{"compound": "Cu₃BO₃", "space_group": "R3̄c, rhombohedral", "system": "temperature: 600, bands: hse06, carriers: holes, doping: 19", "method": "strained cells' levels (r2SCAN, without spin-orbit coupling)", "holes' deformation potential [eV]": 3.8}
{"compound": "Cd₂NiO₄", "space_group": "C2/m, monoclinic", "system": "temperature: 600, bands: hse06, carriers: holes, doping: 19", "method": "strained cells' levels (r2SCAN, without spin-orbit coupling)", "holes' deformation potential [eV]": 2.6}
{"compound": "ordered BeGe₀.₅Si₀.₅N₂", "space_group": "I4̄, tetragonal", "system": "temperature: 300, bands: hse06, carriers: holes, doping: 19", "method": "strained cells' levels (r2SCAN, without spin-orbit coupling)", "holes' deformation potential [eV]": 2.0}